Computed values

We ran DFT-r2SCAN on Ca2TiIr3 (#194) and found that its mean imaginary dielectric constant ε₂ due to interband transitions at wavelengths of 800 to 2500 nm is 32.
When SmFe4Al8 (#139) is calculated with DFT-r2SCAN, the mean imaginary dielectric constant ε₂ due to interband transitions at wavelengths of 800 to 2500 nm is 32.
When Tb2NiAs2 (P63/mmc) is calculated with DFT-r2SCAN, the mean imaginary dielectric constant ε₂ due to interband transitions at wavelengths of 800 to 2500 nm is 14.
When LaOsRhB2 (#22) is calculated with DFT-r2SCAN, the mean imaginary dielectric constant ε₂ due to interband transitions at wavelengths of 800 to 2500 nm is 20.
When TiRhZn2 (#11) is calculated with DFT-r2SCAN, the mean imaginary dielectric constant ε₂ due to interband transitions at wavelengths of 800 to 2500 nm is 42.
When Sr3Ga8 (#71) is calculated with DFT-r2SCAN, the mean imaginary dielectric constant ε₂ due to interband transitions at wavelengths of 800 to 2500 nm is 25.
When Ti2AuSn (#139) is calculated with DFT-r2SCAN, the mean imaginary dielectric constant ε₂ due to interband transitions at wavelengths of 800 to 2500 nm is 22.
When YTiRh2 (P4/mmm) is calculated with DFT-r2SCAN, the mean imaginary dielectric constant ε₂ due to interband transitions at wavelengths of 800 to 2500 nm is 33.
When HfVRh4Zn2 (#123) is calculated with DFT-r2SCAN, the mean imaginary dielectric constant ε₂ due to interband transitions at wavelengths of 800 to 2500 nm is 36.
We ran DFT-r2SCAN on CaPd12Sn3 (#123) and found that its mean imaginary dielectric constant ε₂ due to interband transitions at wavelengths of 800 to 2500 nm is 46.
We ran DFT-r2SCAN on ScNbRu2 (P4/mmm) and found that its mean imaginary dielectric constant ε₂ due to interband transitions at wavelengths of 800 to 2500 nm is 24.
We ran r2SCAN+rVV10 on Mg3GaBi2 (C2/m) and found that its mean imaginary dielectric constant ε₂ due to interband transitions at wavelengths of 800 to 2500 nm is 29.
When CaHfTaIr2 (#119) is calculated with DFT-r2SCAN, the mean imaginary dielectric constant ε₂ due to interband transitions at wavelengths of 800 to 2500 nm is 28.
We ran DFT-r2SCAN on Sr4Pt3Cu (Pmm2) and found that its mean imaginary dielectric constant ε₂ due to interband transitions at wavelengths of 800 to 2500 nm is 15.
We ran DFT-r2SCAN on ScAlB4 (Pbam) and found that its mean imaginary dielectric constant ε₂ due to interband transitions at wavelengths of 800 to 2500 nm is 30.
We ran DFT-r2SCAN on Cu2Ag5Zn4 (C2/m) and found that its mean imaginary dielectric constant ε₂ due to interband transitions at wavelengths of 800 to 2500 nm is 31.
We ran DFT-r2SCAN on Y2Ni3Si5 (#72) and found that its mean imaginary dielectric constant ε₂ due to interband transitions at wavelengths of 800 to 2500 nm is 36.
We ran DFT-r2SCAN on Ti4RhC2S (#187) and found that its mean imaginary dielectric constant ε₂ due to interband transitions at wavelengths of 800 to 2500 nm is 37.
We ran DFT-r2SCAN on Ba3Pt2Au (#65) and found that its mean imaginary dielectric constant ε₂ due to interband transitions at wavelengths of 800 to 2500 nm is 5.7.
When La4AsTe2S (#10) is calculated with r2SCAN+rVV10, the mean imaginary dielectric constant ε₂ due to interband transitions at wavelengths of 800 to 2500 nm is 16.
We ran DFT-r2SCAN on Sc2RuAl (#123) and found that its mean imaginary dielectric constant ε₂ due to interband transitions at wavelengths of 800 to 2500 nm is 21.
We ran DFT-r2SCAN on Pd15Zn4Bi (#123) and found that its mean imaginary dielectric constant ε₂ due to interband transitions at wavelengths of 800 to 2500 nm is 51.
When V3RuIr2 (#123) is calculated with DFT-r2SCAN, the mean imaginary dielectric constant ε₂ due to interband transitions at wavelengths of 800 to 2500 nm is 38.
We ran DFT-r2SCAN on SrMgSi2 (#62) and found that its mean imaginary dielectric constant ε₂ due to interband transitions at wavelengths of 800 to 2500 nm is 15.